DFT-r2SCAN gives monoclinic tristrontium uranate (P21/c, No. 14) a shear modulus of 45.1 GPa, a Young's modulus of 118 GPa, a Poisson ratio of 0.31, a density of 6.13 g/cm³, a hydrostatic bulk modulus of 101 GPa and a universal anisotropy index of 0.24.
DFT-r2SCAN predicts that orthorhombic OsW2B2 (Pnnm, No. 58) has a shear modulus of 170 GPa and a Young's modulus of 442 GPa.
r2SCAN+rVV10 gives orthorhombic Bi2PdK2 (Cmcm, No. 63) a shear modulus of 10.6 GPa, a Young's modulus of 27.0 GPa, a Poisson ratio of 0.27, a density of 6.00 g/cm³, a hydrostatic bulk modulus of 19.6 GPa and a universal anisotropy index of 0.53.
r2SCAN+U gives orthorhombic V3ZnO7 (Pnma, No. 62) a shear modulus of 38 GPa and a Young's modulus of 98 GPa.
DFT-r2SCAN predicts that rhombohedral SnIn2Pd4Ba (R-3m, No. 166) has a shear modulus of 20.0 GPa, a Young's modulus of 54.7 GPa, a Poisson ratio of 0.37, a density of 8.58 g/cm³, a hydrostatic bulk modulus of 64.8 GPa and a universal anisotropy index of 0.67.
DFT-r2SCAN gives tetragonal GaRh5Mg4 (P4/mmm, No. 123) a shear modulus of 74.1 GPa, a Young's modulus of 189 GPa, a Poisson ratio of 0.28, a density of 7.83 g/cm³, a hydrostatic bulk modulus of 141 GPa and a universal anisotropy index of 0.12.
r2SCAN+U predicts that triclinic Ti4CaO8 (P-1, No. 2) has a shear modulus of 52 GPa and a Young's modulus of 131 GPa.
DFT-r2SCAN predicts that orthorhombic Sr3BaO4 (Cmmm, No. 65) has a shear modulus of 52.0 GPa, a Young's modulus of 130 GPa, a Poisson ratio of 0.25, a density of 5.29 g/cm³, a hydrostatic bulk modulus of 88.0 GPa and a universal anisotropy index of 0.05.